Simulation summary

* CsAlS2 [P-43m]: HSE calculated minimum vertical gap between the valence and conduction bands 4.30 eV